Calculated properties

When Be2Si2As3P in C2, no. 5 is calculated with r2SCAN+rVV10, the unit cell volume is 291.5 Å³ and the number of formula units Z is 2.
We ran DFT (r2SCAN) on Ag2B2Te2SSe in C2 and found that its unit cell volume is 330.5 Å³ and its number of atoms in the cell is 16.
We ran r2SCAN-L on Rh3Th in Pm-3m, no. 221 and found that its unit cell volume (Z = 1) is 70.64 Å³.
When SnMnCs2O4 in Pca21, no. 29 is calculated with r2SCAN+U, the unit cell volume (Z = 8) is 1308 Å³.